{"compound": "Zr9Co7In14", "space_group": "Fm-3m", "method": "DFT-r2SCAN", "rms displacement along one axis at 0 K (Zr) [Å]": 0.037, "rms displacement along one axis at 0 K (Co) [Å]": 0.042, "rms displacement along one axis at 0 K (In) [Å]": 0.039}
{"compound": "BaPbTeO6", "space_group": "#149", "method": "DFT-r2SCAN", "mean Bader charge (Ba) [e]": 1.72, "mean Bader charge (Pb) [e]": 2.16, "mean Bader charge (Te) [e]": 3.38, "mean Bader charge (O) [e]": -1.21}
{"compound": "CrMn6P4 (chromium manganese phosphide)", "space_group": "#187", "method": "DFT-r2SCAN", "volume [Å³ per atom]": 12.5}
{"compound": "Ba2GeTe2Se2", "space_group": "#11", "system": "temp. 600 K", "method": "r2SCAN+rVV10", "cubic forces at classical thermal displacements percent of harmonic": 29, "four phonon percent of heat carrying phonons scattering": 17, "tunnelling percent of conductivity": 27}
{"compound": "La4Sn2O (lanthanum tin oxide)", "space_group": "#139", "method": "DFT-r2SCAN", "nearest neighbours (La–O) [Å]": 2.43, "nearest neighbours (La–Sn) [Å]": 3.32}
{"compound": "intermetallic Y3Ni7Zn2", "space_group": "#166", "method": "DFT-r2SCAN", "reflectance (450 nm) [%]": 54, "reflectance (550 nm) [%]": 60, "reflectance (633 nm) [%]": 64, "reflectance (650 nm) [%]": 64}
{"compound": "intermetallic Ba2Au3In4Sn", "space_group": "#115", "method": "DFT-r2SCAN", "interband ε2 (3 eV)": 11, "interband ε2 (5 eV)": 5.7}
{"compound": "intermetallic Sr5Zn2Sn5", "space_group": "#12", "method": "DFT-r2SCAN", "absorption of a small sphere in water (400 to 700 nm) [μm²/μm³]": 24, "absorption of a small sphere in water (700 to 1350 nm) [μm²/μm³]": 6.2}
{"compound": "BFCl2", "space_group": "Cmcm", "system": "at 3 GPa", "method": "optB88-vdW", "lowest optical phonon at the zone centre (negative if imaginary) [cm⁻¹]": 67.62}
{"compound": "Bi2InO4Br", "space_group": "#123", "method": "DFT-r2SCAN", "volume [Å³ per atom]": 16.9}
{"compound": "intermetallic Y2AgIn3", "space_group": "#156", "method": "DFT-r2SCAN", "resistivity times mean free path along worst axis [×10⁻¹⁶ Ω m²]": 107}
{"compound": "CuOsF6 (copper osmium fluoride)", "space_group": "#148", "method": "DFT-r2SCAN", "cohesive energy with spin-orbit coupling [eV/atom]": 4.00}